{"compound": "ZnCaSbH", "space_group": "P3m1", "method": "DFT-r2SCAN", "electron effective mass mn* (density of states) [mₑ]": 1.1, "effective conduction band density of states (300 K) [cm⁻³]": 2.9e+19, "ΔE to next CB [eV]": 0.68, "hole effective mass [mₑ]": 0.29, "density-of-states mass md* for holes [mₑ]": 0.55, "hole effective density of states (Nv) at 300 K [cm⁻³]": 1e+19}
{"compound": "ZnLa₂BaS₅", "space_group": "I4/mcm", "system": "300 K", "method": "DFT-r2SCAN", "phonon frequency below which 50% of the heat is carried [1/cm]": 40, "phonon frequency below which 90% of the heat is carried [1/cm]": 134}
{"compound": "Sn₂CuAuPt₄", "space_group": "Amm2", "system": "in the unit cell of Ni₄AuCuSn₂", "method": "r2SCAN+rVV10", "N(E) within ~0.2 eV of EF [states/eV per atom]": 0.359}
{"compound": "Li2Al2SeTe3", "space_group": "P3m1", "system": "on the lattice of In2Al2SeTe3", "method": "rVV10", "mean nearest-neighbour distance [Å]": 2.722, "mean bond length between the Li site and its 4 nearest neighbours [Å]": 2.726}
{"compound": "C₁₆H₁₆N₄O", "space_group": "P1̄", "method": "r2SCAN+rVV10", "mean Bader effective charge QB of C [e]": 0.26, "mean Bader effective charge QB of H [e]": 0.10, "mean Bader effective charge QB of O [e]": -1.28, "mean Bader effective charge QB of N [e]": -1.12}
{"compound": "Fe₅Si₇", "space_group": "I4mm", "method": "MS-PBEl", "N(E) within ~0.4 eV of EF [states/eV per atom]": 0.538, "spin polarisation in the vicinity of the Fermi level [%]": -52.05, "maximum local spin moment [Bohr magnetons]": 1.268}
{"compound": "film of Fm3̄m Cs₂TeCl₆(100) on I4̄ Cu₂ZnSnS₄(001)", "method": "r2SCAN+rVV10", "W_sep [J m-2]": 0.390, "closest atomic contact across the interface [Å]": 2.36, "dipole-induced potential shift at the interface [eV]": -1.77}
{"compound": "CaZrO3", "space_group": "R3c", "method": "DFT-r2SCAN", "remark": "signs depend on the cell's orientation", "ionic part of the EO coefficient r33 [pm/V]": 8.07, "ionic part of the EO coefficient r51 [pm/V]": 1.41, "ionic part of the EO coefficient r13 [pm/V]": 1.33, "ionic part of the EO coefficient r22 [pm/V]": -0.72}
{"compound": "K₅SbO₄F₂", "space_group": "Amm2", "method": "DFT-r2SCAN", "electron band mass [mₑ]": 0.63}
{"compound": "C₈H₈O₃S", "space_group": "P2₁/c", "method": "DFT-HSE06", "theoretical smallest valence-to-conduction band separation at the same k-point [eV]": 4.13, "theoretical band-gap energy (incl. SOC) [eV]": 4.12}
{"compound": "CaCo4(TeO3)4Cl2", "space_group": "C2/c", "method": "r2SCAN+U+rVV10", "Cl 3p PDOS per atom integrated over occupied states": 5.7, "occupied Cl 3p band center relative to the valence band maximum [eV]": -2.01, "O 2p PDOS per atom integrated over occupied states": 5.1, "occupied O 2p band center relative to the valence band maximum [eV]": -3.34}
{"compound": "GaScTe₃", "space_group": "Pnma", "method": "r2SCAN+rVV10", "ratio of bulk modulus to shear modulus": 1.68, "longitudinal sound velocity [km/s]": 3.03, "transverse sound velocity [km/s]": 1.74, "average sound velocity [km/s]": 1.94, "TD [K]": 182, "κL,min [W m-1 K-1]": 0.36}
{"compound": "h-BN", "space_group": "P63/mmc", "system": "vacancy of B next to a vacancy of N", "method": "DFT-HSE06", "remark": "v_B can rearrange into a lower defect", "pair binding energy (energy released on pairing) for (V_{B}-V_{N})× formed from V_{B}′ + V_{N}• [eV]": 4.68, "pair binding energy (energy released on pairing) for (V_{B}-V_{N})′ formed from V_{B}′ + V_{N}× [eV]": 5.98}
{"compound": "Cs2LiGaCl6", "space_group": "P-3m1", "method": "r2SCAN+rVV10 shifted to the HSE06 gap", "static index of refraction (electronic only)": 1.74, "electronic dielectric constant": 3.01, "589 nm refractive index": 1.76, "long-wavelength refractive-index anisotropy": 0.000, "birefringence (λ = 589 nm)": 0.000, "Abbe number": 45}
{"compound": "AlGaZnTe₃Se", "space_group": "P1", "method": "r2SCAN+rVV10", "Zn 3d PDOS per atom integrated over occupied states": 10, "occupied Zn 3d band center relative to the valence band maximum [eV]": -6.83, "Ga 4s PDOS per atom integrated over occupied states": 1.1, "occupied Ga 4s band center relative to the valence band maximum [eV]": -6.99, "Ga 4p PDOS per atom integrated over occupied states": 1.9, "Al 3p PDOS per atom integrated over occupied states": 1.8}
{"compound": "PbSn₂Ta₉", "space_group": "C2/m", "method": "DFT-PBEsol", "formation enthalpy [eV per atom]": 0.08}
{"compound": "ScRbFr₂Br₆", "space_group": "Fm3̄m", "method": "r2SCAN with spin–orbit coupling", "energy separation of the spin-split valence bands [meV]": 0.00, "coefficient α of the SOC-induced valence-band spin splitting [eV Å]": 0.00, "conduction band spin-splitting energy [meV]": 0.00, "conduction band spin splitting parameter αc [eV Å]": 0.00}
{"compound": "C₂₂H₂₄Cl₄Cu₂N₆S₂", "space_group": "P1̄", "method": "r2SCAN+rVV10 shifted to the HSE06 gap", "static index of refraction (electronic only)": 1.75, "electronic dielectric constant": 3.06, "589 nm refractive index": 1.78, "long-wavelength refractive-index anisotropy": 0.104, "birefringence (λ = 589 nm)": 0.107, "Abbe number": 27}
{"compound": "Pd₂Ca₃Sr₂", "space_group": "C2/m", "method": "DFT-r2SCAN", "elastic stiffness constant C46 [GPa]": -1.7}
{"compound": "FeCuCa₂O₃S", "space_group": "P4/nmm", "method": "DFT-r2SCAN", "atomic volume [Å^3/atom]": 13.5}
{"compound": "C₆H₈Cl₂CuN₄", "space_group": "P1̄", "method": "r2SCAN+rVV10", "elastic stiffness constant C11 [GPa]": 25.5, "elastic stiffness constant C12 [GPa]": 8.3, "elastic stiffness constant C13 [GPa]": 11.5, "elastic stiffness constant C22 [GPa]": 35.7, "elastic stiffness constant C23 [GPa]": 19.3, "elastic stiffness constant C33 [GPa]": 28.1}
{"compound": "Ba2CuSi", "space_group": "R3m", "method": "r2SCAN+rVV10", "elastic stiffness constant C11 [GPa]": 33.5, "elastic stiffness constant C12 [GPa]": -1.6, "elastic stiffness constant C13 [GPa]": 5.0, "elastic stiffness constant C33 [GPa]": 34.5, "elastic stiffness constant C44 [GPa]": 1.0, "elastic stiffness constant C14 [GPa]": 0.8}
{"compound": "Al₃O₃N", "space_group": "R3̄m", "system": "point defect Mg_{Al}, position 3a, x/a = 0, y/b = 0, z/c = 0", "method": "r2SCAN with HSE06 band edges", "remark": "further charges may be stable", "emission linewidth at 300 K for electron capture by the 0 charge state [eV]": 0.79}
{"compound": "Al₃ScN₄", "space_group": "Cm", "system": "mobile electrons", "method": "HSE06 with spin–orbit coupling", "S at carrier concentration 1e+18 cm⁻³ and T = 900 K [μV/K]": -551, "S at carrier concentration 1e+19 cm⁻³ and T = 900 K [μV/K]": -359, "S at carrier concentration 1e+20 cm⁻³ and T = 900 K [μV/K]": -207, "S at carrier concentration 1e+21 cm⁻³ and T = 900 K [μV/K]": -136}
{"compound": "kaolinite Al₂Si₂O₉H₄", "method": "r2SCAN+rVV10", "elastic stiffness constant C11 [GPa]": 183, "elastic stiffness constant C12 [GPa]": 55.8, "elastic stiffness constant C13 [GPa]": 20.4, "elastic stiffness constant C22 [GPa]": 177, "elastic stiffness constant C23 [GPa]": 20.3, "elastic stiffness constant C33 [GPa]": 113}
{"compound": "Sc₄SbAs₂Se", "space_group": "P2/m", "method": "DFT-r2SCAN", "volume-normalized absorption cross section of a small nanosphere in water (400–700 nm) [μm²/μm³]": 12, "volume-normalized absorption cross section of a small nanosphere in water (700–1350 nm) [μm²/μm³]": 6.8}
{"compound": "PbRaBr₄", "space_group": "P4/mmm", "method": "r2SCAN shifted to the HSE06 gap with spin–orbit coupling", "static index of refraction (electronic only)": 2.04, "electronic dielectric constant": 4.18, "589 nm refractive index": 2.14, "long-wavelength refractive-index anisotropy": 0.019, "birefringence (λ = 589 nm)": 0.030, "Abbe number": 13}
{"compound": "Rh₂FeV", "space_group": "P4/mmm", "method": "DFT-r2SCAN", "electric field gradient Vzz at V [×10²¹ V/m²]": 1.04, "electric field gradient asymmetry η at the vanadium nucleus": 0.00, "magnitude of the V quadrupole coupling constant [MHz]": 1.31, "highest pure quadrupole resonance frequency of vanadium [MHz]": 0.280, "electric field gradient Vzz at Fe [×10²¹ V/m²]": 0.28, "electric field gradient asymmetry η at the iron nucleus": 0.00}
{"compound": "PdCo₃N", "space_group": "Pm3̄m", "method": "r2SCAN with spin–orbit coupling", "orbital moment per Co atom (M ∥ a) [Bohr magnetons]": 0.061, "orbital moment per Pd atom (M ∥ a) [Bohr magnetons]": 0.017, "orbital moment per N atom (M ∥ a) [Bohr magnetons]": 0.003}
{"compound": "C9H7ClF3NO4S", "space_group": "P-1", "method": "r2SCAN+rVV10", "hole effective mass along a [mₑ]": 3.5, "hole mass mh at 8° off the b-axis [mₑ]": 47}
{"compound": "MnLiTeO₆", "space_group": "P312", "method": "DFT-r2SCAN", "electric field gradient asymmetry η at the tellurium nucleus": 0.00, "electric field gradient Vzz at O [×10²¹ V/m²]": 7.62, "electric field gradient asymmetry η at the oxygen nucleus": 0.73, "magnitude of the O quadrupole coupling constant [MHz]": 4.72, "highest pure quadrupole resonance frequency of oxygen [MHz]": 1.31}
{"compound": "film of P2₁2₁2₁ ZnO₂H₂(001) on P4₂/mnm TiO₂(100)", "method": "r2SCAN+rVV10", "W_sep [J m-2]": 1.40, "closest atomic contact across the interface [Å]": 1.92, "dipole-induced potential shift at the interface [eV]": -0.380}